Computed values

[r2SCAN+U+V (U and V by linear response)] Tl2MnVCl6 in Fm-3m, element: V: r2SCAN+U+V band gap = 4.44 eV